Simulation summary

In2LiPt in Cmcm by r²SCAN → net spin moment 0.00 μB/atom
CuHfS3Tl in Cmcm by r²SCAN+rVV10 → formation energy from the elements -1.17 eV atom⁻¹
CeScPaO6 in Cmcm by r²SCAN+U → volume per atom 12.4 Å3/atom
LiAuO2 in C2/m by r²SCAN → mass density 8.69 g/cc, cohesion energy 3.61 eV atom⁻¹
ordered Sn1.5Ge1.5N4 in C2, [100] axis strained uniaxially by -0.5% by GGA-PBE → direction-averaged hole mass mh (harmonic mean) 1.562 m_0
BaCd2Mg2 in I4/mmm by GGA-PBEsol → mass density 4.81 g/cc, density of states at the Fermi energy 0.70 per eV per atom
LaAuGe in P63mc, +1.6% uniaxial strain along [0001], other dimensions held by r²SCAN → mean NN distance 2.813 Å, d_min(Ge–first shell) 2.604 Å, distance from Ge to its farthest first-shell neighbor 2.604 Å
Cr3N4Ti in Pm-3m by r²SCAN → mass density 5.96 g/cc, formation energy with respect to competing phases 30 meV per atom, cohesion energy 5.39 eV atom⁻¹, density of states at the Fermi energy 0.22 per eV per atom